| Crystal | Symmetry | System | Theory | Remark | Result |
|---|---|---|---|---|---|
| Cr4BiRbO14 | P21/c | hydrogen interstitial (H_{i}), reservoirs: phases into which the host would decompose | r2SCAN with HSE06 band edges | - | defect formation energy at the valence band maximum (q = +1) -1.28 eV; defect formation energy at the valence band maximum (q = 0) 0.88 eV |
| PdSc3S | Cmcm | - | DFT-r2SCAN | - | K0 91 GPa |
| beta-FeP4 | - | positive charge carriers (holes) | r2SCAN + SOC | The undoped crystal's own electrons and holes change the coefficient by 10 μV/K or more up to 10¹⁸ per cm³ at 900 K, and the second set's often at heavier doping and lower temperature too. Those values hang on the gap, and on giving electrons and holes the same relaxation time. r2SCAN usually makes a gap too narrow | (S²σ/τ)_max at T = 300 K 15 ×10¹⁰ W/(m K² s); (S²σ/τ)_max at T = 600 K 27 ×10¹⁰ W/(m K² s); (S²σ/τ)_max at T = 900 K 32 ×10¹⁰ W/(m K² s) |
| Zn2SSe | P-4m2 | - | PET-MAD-S 1.6 (machine-learned potential) | without LO-TO splitting | top zone-centre optical mode 314 1/cm |
| amorphous Ti67Zr20Ta13 oxide | - | - | r2SCAN+rVV10 | a learned potential made the glass; this method failed its lab check; its conductivities tend to be low | κAF at 300 K 1.04 W m⁻¹ K⁻¹; thermal diffusivity α at 300 K 0.405 mm²/s |
| Cd5S4Se | R3m | at 6 GPa | Stillinger-Weber (force field) | - | average volume per atom 23 Å^3/atom |
| monoclinic HfO2 | P21/c | substitutional barium impurity at the hafnium site complexed with a substitutional zirconium impurity at the hafnium site (Ba_{Hf}–Zr_{Hf}) | DFT-HSE06 | the host may rearrange around Ba_Hf–Zr_Hf(0) | trap level Et − Ev (0/2−) 1.57 eV; trap depth Ec − Et (0/2−) 4.12 eV |
| C12H8Br2AuN4 | P-1 | at 7.5 GPa | HSE06+D3(BJ) | doubtful: the average over energy may be far from the value at the Fermi level itself, and can even change the other way | electronic density of states near the Fermi level (within about 0.4 eV) 0.101 states/eV per atom |
| C2H6TeSBr4 | P-1 | - | DFT-HSE06 | - | calculated band gap Eg 2.6 eV |
| ZrSc6S8 | Fm-3m | - | DFT-r2SCAN | - | CIE L* 66; a* value 18; b* 59; CIELAB chroma C* 61 |
| GeSb2Te4(0001)/Bi2O2Se(103) stack | - | - | r2SCAN+rVV10 with HSE06 band edges | - | Ev(GeSb2Te4) - Ev(Bi2O2Se) 0.74 eV |
| Cd3Sn2S3Se2 | R3m | - | SOGGA | doubtful: it includes the strain energy of another functional's geometry | E_form -0.4 eV/atom |
| Zn2CdMgSe4 | I-42m | conduction-band electrons | r2SCAN + SOC | - | (S²σ/τ)_max at T = 300 K 1.5 ×10¹⁰ W/(m K² s); (S²σ/τ)_max at T = 600 K 4.2 ×10¹⁰ W/(m K² s); (S²σ/τ)_max at T = 900 K 7.6 ×10¹⁰ W/(m K² s) |
| Ga4Rh2CoSc | R-3m | - | DFT-r2SCAN | - | K0 124 GPa |
| Sb2Se3 | - | substitutional sulfur impurity at the selenium site (S_{Se}) (site 1 of 2) in a sheet, 1 in every 18 substituted | DFT-r2SCAN | doubtful: the result may have an error that comes from the set-up or the analysis | IP 5.1 eV |
| NiPS | Pmn21 | - | DFT-r2SCAN | - | bulk resistivity times mean free path along the axis where the product is largest 19.8 ×10⁻¹⁶ Ω m²; transport spin polarization 27 % |
| Cd3MgTe4 | I-42m | - | r2SCAN+rVV10 and r2SCAN | - | C11 52.1 GPa; C12 36.5 GPa; C13 36.4 GPa; C33 52.1 GPa; C44 19.0 GPa; C66 19.1 GPa |
| (10-12) TcMo2 surface | P-3m1 | - | r2SCAN+rVV10 | - | E_surf 3.2 J m-2 |
| Cr2HgSe4 | Fd-3m | - | OFR2 | - | average volume per atom 22 Å^3/atom |
| amorphous Si37Se63 | - | - | r2SCAN+rVV10 | a learned potential made the glass; this method failed its lab check; its conductivities tend to be low | thermal conductivity (Allen-Feldman, 600 K) 0.181 W m⁻¹ K⁻¹ |
| Al2SrGe2O8 | P-3 | temperature: 300 K | DFT-r2SCAN | - | frequency ω at which the normalized cumulative κL reaches 50% 63 1/cm; frequency ω at which the normalized cumulative κL reaches 90% 198 1/cm |
| Rh8YCa3 | R3m | - | DFT-r2SCAN | - | Y-site Vzz 0.00 ×10²¹ V/m² |
| (100) Mn3Ge5 surface | P-4n2 | Ge (out of 3 Ge) termination above Ge, Ge, 2 Ge (out of 3 Ge), 6 Mn and 3 Ge | DFT-r2SCAN | - | electron work function 4.5 eV |
| Al4CaAs4Se | R3m | - | DFT-PBEsol | doubtful | relative permittivity εr (electronic contribution, averaged over directions) 8.747; directionally averaged long-wavelength refractive index 2.958 |